{"compound": "tungstia", "space_group": "P21/c", "system": "interstitial Co atom", "method": "r2SCAN with HSE06 band edges", "remark": "further charges may be stable", "transition level (4+/3+) above E_v [eV]": 1.12, "transition level (4+/3+) below E_c [eV]": 1.97, "triple donor level (3+/2+) above E_v [eV]": 1.30, "triple donor level (3+/2+) below E_c [eV]": 1.78, "transition level (2+/0) above E_v [eV]": 2.69, "transition level (2+/0) below E_c [eV]": 0.40}
{"compound": "LaCrO4(OH)", "space_group": "P21/c", "system": "at 300 K", "method": "r2SCAN", "third- to second-order force ratio F_3/F_2 in percent at classical thermal displacements": 16}
{"compound": "SmBi2O4I", "space_group": "P4/mmm", "system": "at 600 K", "method": "r2SCAN", "median heat-carrier speed in the least thermally conductive direction [km/s]": 1.5, "median lifetime of heat-carrying phonons along the direction of lowest thermal conductivity [ps]": 15}
{"compound": "CdZnCa4As4", "space_group": "Cm", "method": "vdW-DF2", "E_f [eV atom⁻¹]": -0.99}